DFT results

At the r2SCAN meta-GGA level, Al₃InN₄ (P3m1) shows a unit-cell volume of 93.01 Å³ and a number of atoms in the cell of 8.

According to PET-OMAD-S (machine-learned potential), L12 ZrAl3 (Pm-3m) has a volume of the unit cell of 67.52 Å³ and a number of atoms in the cell of 4.

At the r2SCAN meta-GGA level, MnNa₂F₄ (P3̄) shows a cell volume V (21 atoms) of 283.7 Å³.

At the DFT (PBEsol) level, Sn₂Ge₄TeSe₅ (P1) shows a unit cell volume (12 atoms) of 290.9 Å³.